BaP2O6 (barium metaphosphate) (space group P21/c) (evaluated at temperature T = 600 K) was studied in r²SCAN, where its isochoric heat capacity equals 2.52 MJ/(m³ K).